Computed values

## beta-Hg in I4/mmm, no. 139
PBEsol results
unit cell volume (2 atoms): 47.80 Å³

## GdCu31O48 in R3
r²SCAN+U results
volume of the conventional unit cell (hexagonal axes): 2297 Å³
number of atoms in the cell: 240